Simulation summary

magnesium hafnium nitride MgHf₃N₄ in #221 / GAM (remark: without LO-TO splitting) / highest-frequency Γ mode without LO–TO splitting 496 cm⁻¹
PbSnSSe in #10, ε_biax = +1.6% in the (010) plane / r²SCAN (remark: without LO-TO splitting) / highest-frequency Γ mode without LO–TO splitting 202 cm⁻¹
gallium antimonide Ga₂Sb in #194, [0001] axis strained uniaxially by -1.2% / HSE (remark: without LO-TO splitting) / highest-frequency Γ mode without LO–TO splitting 143 cm⁻¹
ordered Sn₀.₁₂₅Ge₀.₁₂₅Si₀.₇₅ in #111, ε_biax = +2.4% in the (001) plane / r²SCAN (remark: without LO-TO splitting) / highest-frequency Γ mode without LO–TO splitting 455 cm⁻¹